DFT results

HSE06+D3 run on BaIn2Te4 (No. 66) finished: cell volume (Z = 4) = 990.4 Å³, volume per atom = 35.37 Å³
SevenNet-0 (machine-learned potential) run on PtAgCuIn (No. 47) finished: cell volume V (Z = 1) = 66.13 Å³, volume per atom = 16.53 Å³
r2SCAN run on Sr3BiN (No. 221) finished: conventional cell volume = 142.4 Å³, number of formula units Z = 1, volume per atom = 28.49 Å³
MACE-MPA-0 (machine-learned potential) run on MgMnSn2H6 (Amm2) finished: unit cell volume (Z = 2) = 272.4 Å³
r2SCAN run on LuAgSSe (No. 166) finished: volume of the unit cell (hexagonal axes, Z = 6) = 539.3 Å³
HSE06 run on HfZr2N3 (P21/m) finished: unit cell volume = 141.3 Å³, number of atoms in the cell = 12
r²SCANh run on AgSbO3 (Fd-3m) finished: cell volume = 1078 Å³, number of formula units Z = 16
r2SCAN run on SnCSi6 (No. 111) finished: unit cell volume = 149.6 Å³, number of formula units Z = 1
MACE-MPA-0 (machine-learned potential) run on NaNGeO (No. 160) finished: volume of the conventional unit cell (hexagonal axes) = 247.2 Å³, number of formula units Z = 3
r2SCAN run on SrZnAsH (No. 129) finished: unit cell volume (8 atoms) = 151.1 Å³, volume per atom = 18.89 Å³
SCAN+rVV10 run on FrCs3At4 (No. 229) finished: conventional cell volume (16 atoms) = 813.0 Å³
PBEsol run on ordered In0.5Ga0.5Sb0.5As0.5 (No. 8) finished: conventional cell volume (16 atoms) = 454.6 Å³, volume per atom = 28.41 Å³
r2SCAN run on Ba4Ce2BiNbO12 (No. 148) finished: volume of the unit cell (hexagonal axes, 60 atoms) = 991.2 Å³
PET-OMat-S (machine-learned potential) run on ordered Cs0.5Na0.5GeH3 (No. 6) finished: volume of the unit cell = 210.9 Å³, number of atoms in the cell = 10
revTPSS run on La3CoSi5 (R32) finished: cell volume V (hexagonal axes, 27 atoms) = 557.0 Å³
BLYP run on ScTiPt4Al2 (No. 123) finished: unit-cell volume (Z = 1) = 133.6 Å³
r²SCAN+D4 run on Ca3Al2Si3O12 (Ia-3d) finished: cell volume = 1650 Å³, number of formula units Z = 8
LDA run on Au3InBi2 (I4/mmm) finished: unit cell volume = 282.7 Å³, number of atoms in the cell = 12
optB88-vdW run on Rb2LuScS4 (No. 10) finished: unit-cell volume = 200.7 Å³, number of formula units Z = 1, volume per atom = 25.09 Å³
r2SCAN run on Ni6GeSi2 (No. 190) finished: conventional cell volume (Z = 2) = 199.1 Å³
r2SCAN run on Ta2V2W3 (R-3m) finished: volume of the conventional unit cell (hexagonal axes) = 328.8 Å³, number of atoms in the cell = 21, volume per atom = 15.66 Å³
PBEsol run on InAl2As3 (No. 36) finished: cell volume V (Z = 4) = 585.6 Å³, volume per atom = 24.40 Å³
r2SCAN run on CoBeP (Pnma) finished: unit-cell volume (12 atoms) = 118.1 Å³
r2SCAN run on Ni4CuZn3 (P4/mmm) finished: cell volume = 90.96 Å³, number of atoms in the cell = 8
PBEsol run on ordered ZnSe0.5S0.5 (No. 115) finished: volume of the conventional unit cell (4 atoms) = 83.12 Å³
r2SCAN run on HfZnSi2 (No. 131) finished: unit cell volume (Z = 2) = 124.2 Å³
r2SCAN run on GaAl2As3 (No. 156) finished: unit cell volume = 137.1 Å³, number of atoms in the cell = 6
r2SCAN run on Cr3ZrS6 (No. 12) finished: unit cell volume (20 atoms) = 376.4 Å³, volume per atom = 18.82 Å³
PET-OMat-S (machine-learned potential) run on Co2Pt (P-3m1) finished: cell volume (3 atoms) = 38.37 Å³
r2SCAN run on NbNiAg (No. 194) finished: cell volume V (6 atoms) = 89.15 Å³, volume per atom = 14.86 Å³
PBE run on SrAg4Au (No. 187) finished: unit-cell volume (6 atoms) = 133.0 Å³
PET-OMat-S (machine-learned potential) run on Zr4CrMn3 (P4/mmm) finished: cell volume (Z = 1) = 132.6 Å³